DFT results

NaLi2Sb in #225, at 2.5 GPa by GW (G₀W₀@PBE) -> calculated lowest direct band-gap energy E_dir 3.123 eV